SrFe₂F₆ (P3̄1m); r²SCAN+rVV10 (remark: another spin order may be lower); magnetic moment per formula unit: 8.00 μB
Co25Al4 (I-43m); r2SCAN; magnetic moment per formula unit: 43.01 μB
LuPtSi (Pnma); r2SCAN; magnetic moment per formula unit: 0.00 μB
Sc2Ti3N3 (P63/mmc); r2SCAN; magnetic moment per formula unit: 0.00 μB